DFT results

- Ni3Sb4 (C2/m), at 7.5 GPa: DFT-LDA D(E) averaged from about 0.2 eV below to about 0.2 eV above EF 0.454 states/eV per atom
- Pt2TeSe3 (C2/m), holes: r2SCAN+SOC (remark: The undoped crystal's own electrons and holes change the coefficient by 10 μV/K or more up to 10²⁰ per cm³ at 300 K, up to 10²⁰ at 600 K and up to 10²¹ at 900 K, and the second set's often at heavier doping and lower temperature too. Those values, of which some even have their sign reversed, hang on the gap, and on giving electrons and holes the same relaxation time. r2SCAN usually makes a gap too narrow. HSE06 gives these bands a gap of 0.30 eV) maximum power factor divided by relaxation time at room temperature 11 ×10¹⁰ W/(m K² s), maximum power factor divided by relaxation time at 600 K 16 ×10¹⁰ W/(m K² s), maximum power factor divided by relaxation time at 900 K 15 ×10¹⁰ W/(m K² s)
- orthorhombic Fe₂MgF₆ (Pnnm, orthorhombic): r2SCAN+U n-type DOS effective mass 0.95 mₑ, effective conduction band density of states (300 K) 2.3e+19 per cm³, energy separation to the next conduction band of the same spin 0.35 eV, hole DOS mass mdh 36 mₑ, NV (300 K) 5.3e+21 per cm³, spacing between the uppermost valence band and the next one of like spin 0.00 eV
- orthorhombic LaTlNa₂F₈ (Pmmm, orthorhombic): HSE06 hybrid DFT calculated Eg^dir 5.10 eV, calculated E_gap with SO coupling 5.01 eV, calculated minimum direct band gap with spin-orbit coupling 5.07 eV
- tetragonal PtRh₃La₂Si₄ (P-4m2, tetragonal): r2SCAN meta-GGA density of electronic states at εF 0.54 per eV per atom
- β-Ge3N4 (P63/m), Ge and N on each other's sites, charge: 0: r2SCAN meta-GGA (remark: ends as another defect, in which an exchanged atom lies far from the site that it was given) antisite pair formation energy (nearby sites) 7.18 eV
- C16H12Ag2N8 (P-1): r2SCAN+rVV10 modulus of rigidity 6.1 GPa, E-modulus 16.1 GPa, transverse contraction ratio 0.33, volumetric mass density 2.09 g cm⁻³, K 12.6 GPa, universal anisotropy index A^U 4.8
- monoclinic Zr₂GeO₆ (P2/c, monoclinic), (1 3 -1) facet: r2SCAN meta-GGA surface energy σ 1.31 J/m^2